We ran r2SCAN on Cu5Ge in P-62m, no. 189 and found that its intermediate principal plasma energy normalized to the largest is 0.83, its fraction of incident solar radiation absorbed by a flat surface is 27 %, its light transmittance τv of a layer of thickness 10 nm under daylight illumination is 35 %, its LSPR quality factor −ε′/ε″ (λ = 633 nm) is 1.31, its reflectance at 633 nm is 76 % and its polarised reflectance contrast ΔR at 633 nm is 11 points.

We ran r2SCAN on HfMnGe in P-62m and found that its intermediate principal plasma energy normalized to the largest is 0.53, its fraction of incident solar radiation absorbed by a flat surface is 48 %, its light transmittance τv of a layer of thickness 10 nm under daylight illumination is 24 %, its LSPR quality factor −ε′/ε″ (λ = 633 nm) is 0.00, its reflectance at 633 nm is 50 % and its polarised reflectance contrast ΔR at 633 nm is 3 points.

When Bi3AsSe2 in C2/c, no. 15 is calculated with r2SCAN+rVV10, the intermediate principal plasma energy normalized to the largest is 0.73, the fraction of incident solar radiation absorbed by a flat surface is 26 %, the light transmittance τv of a layer of thickness 200 nm under daylight illumination is 0.00 %, the LSPR quality factor −ε′/ε″ (λ = 555 nm) is 0.77, the reflectance at 555 nm is 75 % and the polarised reflectance contrast ΔR at 555 nm is 7 points.

When InPtNa2 in P63/mmc, no. 194 is calculated with r2SCAN, the intermediate principal plasma energy normalized to the largest is 1, the fraction of incident solar radiation absorbed by a flat surface is 32 %, the light transmittance τv of a layer of thickness 10 nm under daylight illumination is 53 %, the LSPR quality factor −ε′/ε″ (λ = 633 nm) is 1.49, the reflectance at 633 nm is 59 % and the polarised reflectance contrast ΔR at 633 nm is 58 points.

We ran r2SCAN on HgMg4CaSi in P4/mmm, no. 123 and found that its intermediate principal plasma energy normalized to the largest is 1, its fraction of incident solar radiation absorbed by a flat surface is 43 %, its light transmittance τv of a layer of thickness 10 nm under daylight illumination is 23 %, its LSPR quality factor −ε′/ε″ (λ = 300 nm) is 0.85, its reflectance at 300 nm is 60 % and its polarised reflectance contrast ΔR at 300 nm is 10 points.

We ran r2SCAN on Cu9Zn2Si2 in I-43m and found that its intermediate principal plasma energy normalized to the largest is 1, its fraction of incident solar radiation absorbed by a flat surface is 31 %, its light transmittance τv of a layer of thickness 10 nm under daylight illumination is 24 %, its LSPR quality factor −ε′/ε″ (λ = 633 nm) is 0.65, its reflectance at 633 nm is 68 % and its polarised reflectance contrast ΔR at 633 nm is 0 points.

We ran r2SCAN on Ru2ZrSc in Fm-3m, no. 225 and found that its intermediate principal plasma energy normalized to the largest is 1, its fraction of incident solar radiation absorbed by a flat surface is 45 %, its light transmittance τv of a layer of thickness 10 nm under daylight illumination is 25 %, its LSPR quality factor −ε′/ε″ (λ = 633 nm) is 0.00, its reflectance at 633 nm is 51 % and its polarised reflectance contrast ΔR at 633 nm is 0 points.

We ran r2SCAN on CuTaTi in P4/nmm, no. 129 and found that its intermediate principal plasma energy normalized to the largest is 1, its fraction of incident solar radiation absorbed by a flat surface is 40 %, its light transmittance τv of a layer of thickness 200 nm under daylight illumination is 0.00 %, its LSPR quality factor −ε′/ε″ (λ = 555 nm) is 0.09, its reflectance at 555 nm is 57 % and its polarised reflectance contrast ΔR at 555 nm is 5 points.

We ran r2SCAN on C49 HfGe2 and found that its intermediate principal plasma energy normalized to the largest is 0.98, its fraction of incident solar radiation absorbed by a flat surface is 42 %, its light transmittance τv of a layer of thickness 200 nm under daylight illumination is 0.00 %, its LSPR quality factor −ε′/ε″ (λ = 555 nm) is 0.00, its reflectance at 555 nm is 57 % and its polarised reflectance contrast ΔR at 555 nm is 5 points.